When orthorhombic CsWAsO6 in Ima2 is calculated with r2SCAN shifted to the HSE06 gap, the long-wavelength limit of the optical refractive index n$_∞$ is 2.09, the optical permittivity ε$_{opt}$ is 4.36, the 589 nm refractive index is 2.16, the long-wavelength Δn is 0.060, the birefringence at 589 nm is 0.079 and the Abbe number V$_d$ is 22.

We ran r2SCAN+rVV10 shifted to the HSE06 gap on monoclinic Cs3Ba2UTe6 in C2/m and found that its long-wavelength limit of the optical refractive index n$_∞$ is 2.40, its optical permittivity ε$_{opt}$ is 5.78, its 589 nm refractive index is 2.59, its long-wavelength Δn is 0.085, its birefringence at 589 nm is 0.285 and its absorption threshold for vertical transitions at α = 1 μm⁻¹ is 1.50 eV.

When orthorhombic AgBiPtS$_3$ in P2$_1$2$_1$2$_1$ is calculated with r2SCAN shifted to the HSE06 gap, the long-wavelength limit of the optical refractive index n$_∞$ is 3.39, the optical permittivity ε$_{opt}$ is 11.5, the 589 nm refractive index is 4.56, the long-wavelength Δn is 0.311, the birefringence at 589 nm is 1.250 and the absorption threshold for vertical transitions at α = 1 μm⁻¹ is 1.59 eV.

When rhombohedral LiGdTe$_2$ in R$\bar{3}$m is calculated with r2SCAN+rVV10 shifted to the HSE06 gap, the long-wavelength limit of the optical refractive index n$_∞$ is 2.80, the optical permittivity ε$_{opt}$ is 7.86, the 589 nm refractive index is 3.30, the long-wavelength Δn is 0.133, the birefringence at 589 nm is 0.310 and the absorption threshold for vertical transitions at α = 1 μm⁻¹ is 2.11 eV.

When trigonal Mg$_2$VI$_6$ in P$\bar{3}$1m is calculated with r2SCAN+U+rVV10 shifted to the HSE06 gap, the long-wavelength limit of the optical refractive index n$_∞$ is 2.05, the optical permittivity ε$_{opt}$ is 4.20, the 589 nm refractive index is 2.11, the long-wavelength Δn is 0.045, the birefringence at 589 nm is 0.053 and the Abbe number V$_d$ is 26.

When trigonal CdThTeO$_6$ in P$\bar{3}$1c is calculated with r2SCAN shifted to the HSE06 gap, the long-wavelength limit of the optical refractive index n$_∞$ is 1.92, the optical permittivity ε$_{opt}$ is 3.70, the 589 nm refractive index is 1.95, the long-wavelength Δn is 0.031, the birefringence at 589 nm is 0.032 and the Abbe number V$_d$ is 43.

When monoclinic CuPSe$_4$ in C2/c is calculated with r2SCAN+rVV10 shifted to the HSE06 gap, the long-wavelength limit of the optical refractive index n$_∞$ is 3.00, the optical permittivity ε$_{opt}$ is 8.98, the 589 nm refractive index is 3.41, the long-wavelength Δn is 0.711, the birefringence at 589 nm is 1.470 and the absorption threshold for vertical transitions at α = 1 μm⁻¹ is 1.40 eV.

We ran r2SCAN+rVV10 shifted to the HSE06 gap on monoclinic Cs$_3$Ho$_2$ScTe$_6$ in C2/m and found that its long-wavelength limit of the optical refractive index n$_∞$ is 2.51, its optical permittivity ε$_{opt}$ is 6.28, its 589 nm refractive index is 2.83, its long-wavelength Δn is 0.126, its birefringence at 589 nm is 0.257 and its absorption threshold for vertical transitions at α = 1 μm⁻¹ is 2.58 eV.

When tetragonal Ba$_3$In$_2$O$_5$Se in P4/mmm is calculated with r2SCAN shifted to the HSE06 gap, the long-wavelength limit of the optical refractive index n$_∞$ is 2.14, the optical permittivity ε$_{opt}$ is 4.58, the 589 nm refractive index is 2.25, the long-wavelength Δn is 0.046, the birefringence at 589 nm is 0.155 and the absorption threshold for vertical transitions at α = 1 μm⁻¹ is 2.34 eV.

We ran r2SCAN shifted to the HSE06 gap with spin–orbit coupling on rhombohedral Ca$_2$BiAt in R$\bar{3}$m and found that its long-wavelength limit of the optical refractive index n$_∞$ is 2.82, its optical permittivity ε$_{opt}$ is 7.95, its 589 nm refractive index is 3.34, its long-wavelength Δn is 0.047, its birefringence at 589 nm is 0.031 and its absorption threshold for vertical transitions at α = 1 μm⁻¹ is 1.13 eV.

When trigonal Cs$_3$BiPa$_2$O$_9$ in P$\bar{3}$m1 is calculated with r2SCAN shifted to the HSE06 gap with spin–orbit coupling, the long-wavelength limit of the optical refractive index n$_∞$ is 2.22, the optical permittivity ε$_{opt}$ is 4.94, the 589 nm refractive index is 2.39, the long-wavelength Δn is 0.008, the birefringence at 589 nm is 0.011 and the absorption threshold for vertical transitions at α = 1 μm⁻¹ is 2.64 eV.

We ran r2SCAN shifted to the HSE06 gap with spin–orbit coupling on monoclinic RbUO$_3$I in P2$_1$/m and found that its long-wavelength limit of the optical refractive index n$_∞$ is 2.02, its optical permittivity ε$_{opt}$ is 4.10, its 589 nm refractive index is 2.28, its long-wavelength Δn is 0.183, its birefringence at 589 nm is 0.504 and its absorption threshold for vertical transitions at α = 1 μm⁻¹ is 2.20 eV.

We ran r2SCAN+rVV10 shifted to the HSE06 gap on monoclinic K$_3$Dy$_2$BiTe$_6$ in C2/m and found that its long-wavelength limit of the optical refractive index n$_∞$ is 2.70, its optical permittivity ε$_{opt}$ is 7.28, its 589 nm refractive index is 3.06, its long-wavelength Δn is 0.226, its birefringence at 589 nm is 0.384 and its Abbe number V$_d$ is 5.1.

We ran r2SCAN shifted to the HSE06 gap on cubic LiScCoSb in F$\bar{4}$3m and found that its long-wavelength limit of the optical refractive index n$_∞$ is 4.20, its optical permittivity ε$_{opt}$ is 17.7, its 589 nm refractive index is 5.49, its absorption threshold for vertical transitions at α = 1 μm⁻¹ is 1.63 eV, its computed absorption onset energy minus bandgap is 0.32 eV and its absorption threshold for vertical transitions at α = 10 μm⁻¹ is 1.65 eV.

We ran r2SCAN+rVV10 shifted to the HSE06 gap on rhombohedral K$_3$Au$_3$Sb$_2$ in R$\bar{3}$m and found that its long-wavelength limit of the optical refractive index n$_∞$ is 3.23, its optical permittivity ε$_{opt}$ is 10.4, its 589 nm refractive index is 4.48, its long-wavelength Δn is 0.027, its birefringence at 589 nm is 0.497 and its absorption threshold for vertical transitions at α = 1 μm⁻¹ is 1.43 eV.

When PdBrF in R-3m is calculated with r2SCAN+rVV10 shifted to the HSE06 gap, the long-wavelength limit of the optical refractive index n$_∞$ is 2.22, the optical permittivity ε$_{opt}$ is 4.95, the 589 nm refractive index is 2.43, the long-wavelength Δn is 0.138, the birefringence at 589 nm is 0.200 and the absorption threshold for vertical transitions at α = 1 μm⁻¹ is 2.60 eV.

When K2PrZr(PO4)3 in P213 is calculated with r2SCAN shifted to the HSE06 gap (remark: 4f levels left out), the long-wavelength limit of the optical refractive index n$_∞$ is 1.63, the optical permittivity ε$_{opt}$ is 2.66, the 589 nm refractive index is 1.65, the Abbe number V$_d$ is 55, the absorption threshold for vertical transitions at α = 1 μm⁻¹ is 6.47 eV and the computed absorption onset energy minus bandgap is 0.03 eV.

We ran r2SCAN shifted to the HSE06 gap on trigonal MnPt$_2$O$_6$ in P$\bar{3}$1m and found that its long-wavelength limit of the optical refractive index n$_∞$ is 3.39, its optical permittivity ε$_{opt}$ is 11.5, its 589 nm refractive index is 3.53, its long-wavelength Δn is 0.090, its birefringence at 589 nm is 0.549 and its absorption threshold for vertical transitions at α = 1 μm⁻¹ is 1.35 eV.

When monoclinic YSc$_3$Te$_6$ in P2$_1$/m is calculated with r2SCAN+rVV10 shifted to the HSE06 gap, the long-wavelength limit of the optical refractive index n$_∞$ is 3.45, the optical permittivity ε$_{opt}$ is 11.9, the 589 nm refractive index is 4.21, the long-wavelength Δn is 0.047, the birefringence at 589 nm is 0.605 and the absorption threshold for vertical transitions at α = 1 μm⁻¹ is 1.06 eV.

When K2Sb4O11 in C2/m is calculated with r2SCAN shifted to the HSE06 gap, the long-wavelength limit of the optical refractive index n$_∞$ is 1.74, the optical permittivity ε$_{opt}$ is 3.04, the 589 nm refractive index is 1.77, the long-wavelength Δn is 0.034, the birefringence at 589 nm is 0.036 and the Abbe number V$_d$ is 37.

When orthorhombic Rb$_3$ScAs$_2$ in Ibam is calculated with r2SCAN+rVV10 shifted to the HSE06 gap, the long-wavelength limit of the optical refractive index n$_∞$ is 2.38, the optical permittivity ε$_{opt}$ is 5.67, the 589 nm refractive index is 3.00, the long-wavelength Δn is 0.146, the birefringence at 589 nm is 0.421 and the absorption threshold for vertical transitions at α = 1 μm⁻¹ is 2.03 eV.

When C9H11N3O2S in P-1 is calculated with r2SCAN+rVV10 shifted to the HSE06 gap, the long-wavelength limit of the optical refractive index n$_∞$ is 1.93, the optical permittivity ε$_{opt}$ is 3.71, the 589 nm refractive index is 2.06, the long-wavelength Δn is 0.738, the birefringence at 589 nm is 0.972 and the absorption threshold for vertical transitions at α = 1 μm⁻¹ is 3.31 eV.

We ran r2SCAN+U shifted to the HSE06 gap on Rb3Cu2CoF9 in Cm and found that its long-wavelength limit of the optical refractive index n$_∞$ is 1.62, its optical permittivity ε$_{opt}$ is 2.61, its 589 nm refractive index is 1.66, its long-wavelength Δn is 0.005, its birefringence at 589 nm is 0.010 and its Abbe number V$_d$ is 17.

We ran r2SCAN+rVV10 shifted to the HSE06 gap on triclinic C$_9$H$_9$Br$_3$ in P$\bar{1}$ and found that its long-wavelength limit of the optical refractive index n$_∞$ is 1.85, its optical permittivity ε$_{opt}$ is 3.42, its 589 nm refractive index is 1.90, its long-wavelength Δn is 0.359, its birefringence at 589 nm is 0.401 and its Abbe number V$_d$ is 25.